Calculated properties

With r²SCAN, we obtain for orthorhombic Ru4Al3P (Pmmm, orthorhombic) (remark: metallic, and in good metals electrons carry most of the heat) a bulk over shear modulus of 1.84, a longitudinal sound speed of 6.93 km/s, a transverse sound speed of 3.89 km/s, a mean sound speed of 4.33 km/s, a Debye temperature of 549 K and a minimum lattice thermal conductivity of 1.5 W/(m K).

With r²SCAN, we obtain for Sr3Pd4In4 (Immm) (remark: metallic, and in good metals electrons carry most of the heat) a bulk over shear modulus of 3.15, a longitudinal sound speed of 3.62 km/s, a transverse sound speed of 1.71 km/s, a mean sound speed of 1.92 km/s, a Debye temperature of 199 K and a minimum lattice thermal conductivity of 0.47 W/(m K).

Calculations on hexagonal TmRe2 (P63/mmc, hexagonal) with r²SCAN (remark: metallic, and in good metals electrons carry most of the heat) yield a bulk over shear modulus of 3.52, a longitudinal sound speed of 4.32 km/s, a transverse sound speed of 1.96 km/s, a mean sound speed of 2.21 km/s, a Debye temperature of 251 K and a minimum lattice thermal conductivity of 0.67 W/(m K).

With r²SCAN+rVV10, we obtain for monoclinic AgGeSeS2 (C2/m, monoclinic) (remark: metallic, and in good metals electrons carry most of the heat) a bulk over shear modulus of 2.01, a longitudinal sound speed of 3.04 km/s, a transverse sound speed of 1.66 km/s, a mean sound speed of 1.85 km/s, a Debye temperature of 194 K and a minimum lattice thermal conductivity of 0.44 W/(m K).

With r²SCAN, we obtain for orthorhombic VFe2Pd6 (Fmmm, orthorhombic) (remark: metallic, and in good metals electrons carry most of the heat) a bulk over shear modulus of 2.82, a longitudinal sound speed of 4.93 km/s, a transverse sound speed of 2.42 km/s, a mean sound speed of 2.72 km/s, a Debye temperature of 334 K and a minimum lattice thermal conductivity of 0.92 W/(m K).

With r²SCAN, we obtain for tetragonal LaCuNb2O7Cl (P4/mmm, tetragonal) a bulk over shear modulus of 2.89, a longitudinal sound speed of 6.74 km/s, a transverse sound speed of 3.28 km/s, a mean sound speed of 3.68 km/s, a Debye temperature of 448 K and a minimum lattice thermal conductivity of 1.2 W/(m K).

Calculations on tetragonal CaScIn2 (P4/mmm, tetragonal) with r²SCAN (remark: metallic, and in good metals electrons carry most of the heat) yield a bulk over shear modulus of 1.44, a longitudinal sound speed of 4.42 km/s, a transverse sound speed of 2.65 km/s, a mean sound speed of 2.94 km/s, a Debye temperature of 300 K and a minimum lattice thermal conductivity of 0.64 W/(m K).

With r²SCAN, we obtain for tetragonal MgGa2Bi (P4/mmm, tetragonal) (remark: metallic, and in good metals electrons carry most of the heat) a bulk over shear modulus of 7.08, a longitudinal sound speed of 2.84 km/s, a transverse sound speed of 0.98 km/s, a mean sound speed of 1.11 km/s, a Debye temperature of 117 K and a minimum lattice thermal conductivity of 0.33 W/(m K).

Calculations on tetragonal Y8AgGe5 (I-4, tetragonal) with r²SCAN (remark: metallic, and in good metals electrons carry most of the heat) yield a bulk over shear modulus of 2.19, a longitudinal sound speed of 4.46 km/s, a transverse sound speed of 2.37 km/s, a mean sound speed of 2.65 km/s, a Debye temperature of 270 K and a minimum lattice thermal conductivity of 0.60 W/(m K).

Calculations on BaPd4Si4 (I4/m) with r²SCAN (remark: metallic, and in good metals electrons carry most of the heat) yield a bulk over shear modulus of 2.79, a longitudinal sound speed of 5.00 km/s, a transverse sound speed of 2.46 km/s, a mean sound speed of 2.76 km/s, a Debye temperature of 312 K and a minimum lattice thermal conductivity of 0.80 W/(m K).

Calculations on orthorhombic Sc2SbSe (Pnma, orthorhombic) with r²SCAN (remark: metallic, and in good metals electrons carry most of the heat) yield a bulk over shear modulus of 1.62, a longitudinal sound speed of 5.20 km/s, a transverse sound speed of 3.03 km/s, a mean sound speed of 3.36 km/s, a Debye temperature of 349 K and a minimum lattice thermal conductivity of 0.77 W/(m K).

Calculations on MnRhS4 (P21/c) with r²SCAN yield a bulk over shear modulus of 1.28, a longitudinal sound speed of 7.69 km/s, a transverse sound speed of 4.76 km/s, a mean sound speed of 5.24 km/s, a Debye temperature of 645 K and a minimum lattice thermal conductivity of 1.6 W/(m K).

With r²SCAN, we obtain for tetragonal Ti3Ru2Rh (P4/mmm, tetragonal) (remark: metallic, and in good metals electrons carry most of the heat) a bulk over shear modulus of 2.38, a longitudinal sound speed of 6.37 km/s, a transverse sound speed of 3.31 km/s, a mean sound speed of 3.70 km/s, a Debye temperature of 452 K and a minimum lattice thermal conductivity of 1.2 W/(m K).

Calculations on hexagonal La3Rh2PtIn3 (P-62m, hexagonal) with r²SCAN (remark: metallic, and in good metals electrons carry most of the heat) yield a bulk over shear modulus of 3.14, a longitudinal sound speed of 3.80 km/s, a transverse sound speed of 1.80 km/s, a mean sound speed of 2.02 km/s, a Debye temperature of 210 K and a minimum lattice thermal conductivity of 0.50 W/(m K).

Calculations on Y6SnAs3S2 (C2/m) with r²SCAN (remark: metallic, and in good metals electrons carry most of the heat) yield a bulk over shear modulus of 1.54, a longitudinal sound speed of 5.23 km/s, a transverse sound speed of 3.08 km/s, a mean sound speed of 3.42 km/s, a Debye temperature of 350 K and a minimum lattice thermal conductivity of 0.75 W/(m K).

With r²SCAN, we obtain for tetragonal Ag6AuSb (P4/mmm, tetragonal) (remark: metallic, and in good metals electrons carry most of the heat) a bulk over shear modulus of 4.48, a longitudinal sound speed of 3.42 km/s, a transverse sound speed of 1.42 km/s, a mean sound speed of 1.61 km/s, a Debye temperature of 181 K and a minimum lattice thermal conductivity of 0.50 W/(m K).